Within r2SCAN meta-GGA, NaZn2GaO4 [I-42m] is found to have a distance to the next valence band of 0.10 eV.
Within r2SCAN meta-GGA, triclinic Sr3Ca2P3O12F [P1] is found to have a distance to the next valence band of 0.01 eV.
Within r2SCAN+rVV10, rhombohedral Sn2TlKBr6 [R3] is found to have a distance to the next valence band of 0.51 eV.
Within r2SCAN meta-GGA, tetragonal AuRbC2 [P4/mmm] is found to have a distance to the next valence band of 0.00 eV.
Within r2SCAN+rVV10, monoclinic Sn3SrS4 [Pm] is found to have a distance to the next valence band of 0.49 eV.
tetragonal Pa2CeCaO8 [I-4m2] was studied in r2SCAN meta-GGA, where its distance to the next valence band equals 0.21 eV.
cubic ScNaRb2Cl6 [Fm-3m] was studied in r2SCAN+rVV10, where its distance to the next valence band equals 0.00 eV.
Within r2SCAN meta-GGA, tetragonal YLaSb2O8 [I-4] is found to have a distance to the next valence band of 0.00 eV.
BaCa4Cu2N4 [P4/ncc] was studied in r2SCAN meta-GGA, where its distance to the next valence band equals 0.00 eV.
monoclinic Sn4SiS6 [Cc] was studied in r2SCAN+rVV10, where its distance to the next valence band equals 0.16 eV.
Within r2SCAN+rVV10, hexagonal SnNaN [P63mc] is found to have a distance to the next valence band of 0.28 eV.
Li2ThSnSe4 [P2/m] was studied in r2SCAN+rVV10, where its distance to the next valence band equals 1.20 eV.
Within r2SCAN meta-GGA, monoclinic FrNbAs2O8 [C2/m] is found to have a distance to the next valence band of 0.01 eV.
Within r2SCAN+rVV10, monoclinic C4H3Cl2NS [P21/c] is found to have a distance to the next valence band of 0.00 eV.
Within r2SCAN+rVV10, rhombohedral BiLaBa3S6 [R-3c] is found to have a distance to the next valence band of 0.00 eV.
monoclinic MgN2H6I2 [C2/m] was studied in r2SCAN+rVV10, where its distance to the next valence band equals 0.14 eV.
monoclinic CaGe3Se4 [Pm] was studied in r2SCAN+rVV10, where its distance to the next valence band equals 0.42 eV.
Within r2SCAN+rVV10, monoclinic BiPb2NaSe4 [P2/m] is found to have a distance to the next valence band of 0.70 eV.
Within r2SCAN+rVV10, orthorhombic Ag2BaTe2 [Pnma] is found to have a distance to the next valence band of 0.15 eV.
Within r2SCAN meta-GGA, orthorhombic Sm2TlF7 [Cmmm] is found to have a distance to the next valence band of 0.39 eV.
Within r2SCAN meta-GGA, monoclinic Li4Ge9O20 [C2] is found to have a distance to the next valence band of 0.07 eV.
Within r2SCAN meta-GGA, monoclinic HgCa2O2Br2 [C2/m] is found to have a distance to the next valence band of 0.17 eV.
Within r2SCAN meta-GGA, trigonal IrRhCaP2 [P3221] is found to have a distance to the next valence band of 0.17 eV.
Tl6UO12 [R-3] was studied in r2SCAN meta-GGA, where its distance to the next valence band equals 0.04 eV.